Formula	Space group	Functional	Remark	Result
Co3AlFe2	P-3m1	DFT-LDA	-	total magnetic moment per formula unit 9.84 μB
mercury ruthenium fluoride (Hg2RuF6)	C2/m	r²SCAN+rVV10	-	net magnetic moment 0.00 μB/formula unit
aluminum molybdenum oxide (Al2Mo4O9)	P321	r²SCAN+U	-	net magnetic moment per formula unit 0.00 μB
manganese platinum silicide (MnPtSi)	Pnma	DFT (PBE)	-	magnetic moment 3.04 μB/formula unit
platinum gallium iodide (PtGa2I8)	C2/m	r²SCAN+rVV10	-	magnetic moment 0.00 μB/formula unit
B2SO6	P6/mcc	PBE0	-	net magnetic moment per formula unit 0.00 μB
t-AlF3	-	DFT (r2SCAN)	-	net moment 0.00 μB per formula unit
CsMn4S8	R-3m	DFT (r2SCAN)	the magnetic order is undecided	net moment 5.15 μB/formula unit
MnPtGa2 intermetallic	P4/mmm	MS2	not the ground state	total spin moment 2.38 μB per formula unit
Ag8F28MnSc3Zn4	Pm	r²SCANh	the magnetic order is undecided	net moment 4.00 μB/formula unit
LiLuO2	P21/c	hybrid DFT (HSE06)	-	total spin moment 0.00 μB per formula unit
HfMoNbO6V	R3	hybrid DFT (HSE06)	doubtful: the cells may be in different spin or electronic states, so their differences needn't come from the stated change; another spin order may be lower	magnetic moment 4.0 μB per formula unit
Sb3SiZr2	P2_1/m	DFT (PBEsol)	-	net moment per formula unit 0.00 μB
CuZnIrO4	Imma	r²SCAN+U	-	net moment 0.00 μB per formula unit
barium osmium phosphide (BaOs2P2)	I4/mmm	DFT (r2SCAN)	-	magnetic moment 0.00 μB per formula unit
VNiCoGa intermetallic	F-43m	DFT (r2SCAN)	another spin order may be lower	total spin moment 2.93 μB per formula unit